First-principles data

DFT-r2SCAN gives La2Ir3CuAl4 in P-4m2 a shortest Cu–Al bond length of 2.47 Å, a shortest Ir–Al bond length of 2.47 Å and a shortest La–Ir bond length of 3.24 Å.